Computed values

Calculations on orthorhombic ordered In0.5Ga0.5As0.25Sb0.75 in Pmm2 (biaxially strained by -2% in the (100) plane) with GGA-PBEsol yield a lowest zone-center optical phonon frequency (negative if imaginary) of 35.07 cm^-1.
Calculations on monoclinic Ag2MnF8 in C2/m with HSE yield a calculated electronic band gap of 2.49 eV.
With r2SCAN+rVV10 with HSE06 band edges, we obtain for magnesium incorporated on the gallium sublattice in tetragonal ordered AgIn0.5Ga0.5Te2 in I-4 a (0/-) thermodynamic transition level above the valence band edge of 0.04 eV and a (0/-) thermodynamic transition level below the conduction band edge of 1.09 eV.
With B1WC, we obtain for tetragonal LiSr2PO in P4/mmm a calculated minimum vertical band gap of 0.769 eV.
Calculations on rhombohedral SrAlF6 in R-3m with r²SCAN yield an average Bader volume of Sr of 16.0 Å^3, an average Bader volume of Al of 3.0 Å^3 and an average Bader volume of F of 12.9 Å^3.
With r2SCAN+U, we obtain for triclinic Sr2ZrVO6 in P-1 (remark: without LO-TO splitting) a highest Γ-point phonon frequency of 819 cm^-1.
With r²SCAN, we obtain for CsNaZn2As2 in P4mm a calculated electronic band gap of 0.58 eV.
With ensemble Monte Carlo (on r2SCAN's valleys corrected by HSE06), we obtain for tetragonal ordered BeGe0.5Si0.5As2 in I-4 a (v_peak − v_d(2E_peak))/v_peak for electrons of 12 %, an electron v_d,max of 1.00 10⁷ cm/s, an electric field to reach 90% of the maximum electron drift velocity of 17 kV/cm, an electron mobility parallel to the electric field (Monte Carlo) of 1100 cm²/Vs, an average electron energy at 100 kV/cm of 0.377 eV and an electron v_avg from x = 0 to 50 nm under an applied field of 100 kV/cm of 1.49 10⁷ cm/s.
Calculations on tetragonal Ni2Rh9Pt in P4/mmm with r²SCAN yield a magnetic moment per atom of 0.00 μ_B/atom.
Calculations on cubic LiTaFeGe in F-43m with r²SCAN yield a hull distance of 138 meV atom⁻¹, a cohesive energy E_c of 4.70 eV/atom, a mass per unit volume of 10.47 g/cc and an E_form (SOC) of -0.177 eV/atom.
Calculations on BaAuGeTe3 in P21/m with r2SCAN+rVV10 yield a Ge NQCC (absolute value) of 19.6 MHz and a highest nuclear quadrupole resonance frequency of germanium of 3.25 MHz.
Calculations on monoclinic SrV2O6 in C2/m with GGA-PBEsol (remark: doubtful) yield an orientationally averaged effective hole mass (harmonic average) of 7.439 mₑ.
Calculations on trigonal Al4NP3 in P3m1 with HSE yield a calculated electronic band gap of 1.25 eV.
Calculations on cubic TiTaMnFe in F-43m with r²SCAN yield a small-sphere absorption in water over the 400–700 nm range of 6.7 μm²/μm³ and a small-sphere absorption in water over the 700–1350 nm range of 2.4 μm²/μm³.
With r2SCAN+U, we obtain for triclinic Cs3CaCu4(SO4)8 in P1 a compression modulus of 32 GPa.
Calculations on tetragonal Ra2AgScO4 in P4/mmm with r2SCAN shifted to the HSE06 gap yield an energy at which direct absorption first reaches 1 per micrometre of 3.52 eV, a calculated absorption edge offset above E_g of 0.26 eV, an energy at which direct absorption first reaches 10 per micrometre of 3.87 eV, an α at 589 nm (direct transitions only) of 0.00 per μm and a photovoltaic efficiency limit of a 0.5 μm film from direct optical transitions of 1.1 %.
Calculations on monoclinic MoVC in P21/m with GGA-PBEsol yield an electronic density of states near the Fermi level (within about 0.2 eV) of 0.493 states/eV per atom, an arithmetic mean of the Voigt and Reuss shear moduli of 151.2 GPa, a Young's modulus (Voigt–Reuss–Hill average) of 379.4 GPa, an orientationally averaged unscreened plasma frequency of 4.900 eV, a mean ρ_0 × λ over crystal directions of 9.807 10⁻¹⁶ Ω m² and a ν_H of 0.255.
Calculations on tetragonal KPd2P2 in I4/mmm with r2SCAN+SOC yield an electronic density of states near the Fermi level (within about 0.2 eV) of 0.433 states/eV per atom.
With r2SCAN+rVV10 shifted to the HSE06 gap, we obtain for tetragonal Cs2PaOBr5 in I4mm an energy at which direct absorption first reaches 1 per micrometre of 4.59 eV, a calculated absorption edge offset above E_g of 0.19 eV, an energy at which direct absorption first reaches 10 per micrometre of 4.74 eV, an α at 589 nm (direct transitions only) of 0.00 per μm and a photovoltaic efficiency limit of a 0.5 μm film from direct optical transitions of 0.0 %.
With r²SCAN, we obtain for Y9Mg4Pt in P63/mmc an Y 4d electron count per atom (filled states) of 2.1, a centre of gravity of the occupied Y 4d states with respect to the Fermi energy of -1.10 eV, a Pt 5d electron count per atom (filled states) of 8.9 and a centre of gravity of the occupied Pt 5d states with respect to the Fermi energy of -4.06 eV.
With r²SCAN, we obtain for ScGa7N8 in Cm a percentage lattice strain Δa/a at 1% volume dilatation of 0.34, a percent change in lattice parameter b per 1% change in volume of 0.34 and a percent c-axis strain at 1% volumetric strain of 0.33.
Calculations on rhombohedral CdSnAsSb in R3m with PET-OMat-S (machine-learned potential) yield a lowest zone-center optical phonon frequency (negative if imaginary) of 34.02 cm^-1.
Calculations on beta-In(IO3)3 with r2SCAN+rVV10 yield a high-frequency edge of the phonon DOS of 858 cm^-1, a frequency of the uppermost LO branch as q → 0 of 846 cm^-1, a mean phonon frequency of 349 cm^-1, a Debye temperature from the mean phonon frequency of 669 K, a max. phononic bandgap width of 249 cm^-1 and a ZPVE of 64.9 meV atom⁻¹.
Calculations on scandium incorporated on the gallium sublattice paired with aluminum incorporated on the gallium sublattice in wurtzite GaN with HSE yield a pair binding energy (positive means attraction) for Al_Ga (q = 0) + Sc_Ga (q = 0) ⇌ (Al_Ga–Sc_Ga) (q = 0) of 0.03 eV.